Calculated properties

Q: What does DFT (PBEsol) give for L12-ordered CoPt3?
A: The unit cell volume (Z = 1) is 56.21 Å³.

Q: What does hybrid DFT (HSE06) give for MgGa2GeN4 (Pmn21)?
A: The unit cell volume (Z = 2) is 184.3 Å³ and the volume per atom is 11.52 Å³.

Q: What does DFT (r2SCAN) give for La2Au4Ag3 (Fmmm)?
A: The unit cell volume (36 atoms) is 778.1 Å³.

Q: What does r2SCAN+U give for Na3Fe6O10 (P1)?
A: The unit cell volume is 205.6 Å³, the number of formula units Z is 1 and the volume per atom is 10.82 Å³.

Q: What does CHGNet 0.3.0 (machine-learned potential) give for W2NbCrN4 (P3m1)?
A: The unit cell volume (Z = 2) is 161.4 Å³ and the volume per atom is 10.09 Å³.

Q: What does rVV10 give for MnGeTe3 (R-3)?
A: The unit cell volume (hexagonal axes) is 854.3 Å³, the number of formula units Z is 6 and the volume per atom is 28.48 Å³.

Task: estimate the DFT (r2SCAN) result for LaPd3In2 (Pnma).
Answer: unit cell volume 483.6 Å³, number of formula units Z 4 and volume per atom 20.15 Å³

Q: What does DFT (LDA) give for Ca4PdAg (P4/mcc)?
A: The unit cell volume is 316.2 Å³ and the number of formula units Z is 2.

Task: estimate the DFT (LDA) result for Sc3CPb (Pm-3m).
Answer: unit cell volume (Z = 1) 88.70 Å³

Q: What does DFT (r2SCAN) give for GdN3Se (Pm-3m)?
A: The unit cell volume is 56.50 Å³ and the number of formula units Z is 1.

Q: What does DFT (r2SCAN) give for Sc2ZrGaC (P4/mmm)?
A: The unit cell volume (Z = 1) is 89.25 Å³.

Q: What does DFT (PBE) give for Sr2TiTaO6 (I4/m) (remark: doubtful)?
A: The unit cell volume is 256.7 Å³ and the number of formula units Z is 2.

Task: estimate the hybrid DFT (HSE06) result for NaLi2LaP2 (P-3m1).
Answer: unit cell volume 114.0 Å³, number of formula units Z 1 and volume per atom 19.01 Å³

Q: What does r2SCAN+rVV10 give for Ba2PdBi5 (I4mm)?
A: The unit cell volume is 545.6 Å³, the number of formula units Z is 2 and the volume per atom is 34.10 Å³.

Q: What does DFT (PBEsol) give for KH2PO4 (Fdd2)?
A: The unit cell volume is 766.5 Å³ and the number of atoms in the cell is 64.

Q: What does MS2 give for WC (P63/mmc)?
A: The unit cell volume (4 atoms) is 41.45 Å³.

Q: What does r2SCANh give for PbGaIO6 (P312)?
A: The unit cell volume is 124.0 Å³, the number of atoms in the cell is 9 and the volume per atom is 13.78 Å³.

Task: estimate the DFT (r2SCAN) result for TaNb2Mo3 (Cmmm).
Answer: unit cell volume (12 atoms) 200.0 Å³ and volume per atom 16.67 Å³

Q: What does HSEsol give for orthorhombic PbCl2?
A: The unit cell volume is 309.2 Å³ and the number of formula units Z is 4.

Task: estimate the PW91 result for Ni2P (P-62m).
Answer: unit cell volume 101.4 Å³ and number of formula units Z 3

Q: What does N12 give for CsKNa2Cd4P4 (I4mm)?
A: The unit cell volume is 612.7 Å³, the number of formula units Z is 2 and the volume per atom is 25.53 Å³.

Q: What does hybrid DFT (HSE06) give for CrAlB (P2/m)?
A: The unit cell volume (6 atoms) is 67.62 Å³ and the volume per atom is 11.27 Å³.

Q: What does optB86b-vdW give for KOH (P21/c)?
A: The unit cell volume (12 atoms) is 161.9 Å³ and the volume per atom is 13.49 Å³.

Task: estimate the PET-OMAD-S+D3(BJ) (machine-learned potential) result for La2GeI2 (C2/m).
Answer: unit cell volume (10 atoms) 336.6 Å³ and volume per atom 33.66 Å³

Task: estimate the rVV10 result for GeZr2S3Se3 (P3m1).
Answer: unit cell volume 212.8 Å³ and number of atoms in the cell 9

Task: estimate the DFT (PBE) result for DyCo6In6 (P6/mmm).
Answer: unit cell volume 221.0 Å³ and number of atoms in the cell 13

Q: What does r2SCAN+rVV10 give for CsCl-type InTe?
A: The unit cell volume is 56.14 Å³ and the number of atoms in the cell is 2.

Q: What does PET-OMAD-S (machine-learned potential) give for CsCl-type CsBr (Pm-3m)?
A: The unit cell volume is 76.12 Å³, the number of atoms in the cell is 2 and the volume per atom is 38.06 Å³.

Q: What does DFT (PBE) give for Ho3Co3As5 (C2/m)?
A: The unit cell volume (44 atoms) is 814.9 Å³.

Task: estimate the SevenNet-0 (machine-learned potential) result for Ti2RhC (R-3m).
Answer: unit cell volume (hexagonal axes) 158.5 Å³, number of formula units Z 3 and volume per atom 13.21 Å³

Task: estimate the hybrid DFT (HSE06) result for Ag2Nb4O11 (Cmm2).
Answer: unit cell volume 445.7 Å³, number of atoms in the cell 34 and volume per atom 13.11 Å³

Task: estimate the DFT (PBEsol) result for Sc3PdAl3Si2 (P-62m).
Answer: unit cell volume 151.0 Å³ and number of formula units Z 1